Calculations on Sc6Pt5Al (P2/m) with r2SCAN yield an interband ε2 (0.5 eV) of 71, an interband ε2 (0.75 eV) of 39, an interband ε2 (1 eV) of 30, an interband ε2 (1.25 eV) of 17, an interband ε2 (1.5 eV) of 12 and an interband ε2 (2 eV) of 9.2.
With r2SCAN, we obtain for BaPtSn₄ (Cmcm) an interband ε2 (3 eV) of 12 and an interband ε2 (5 eV) of 6.3.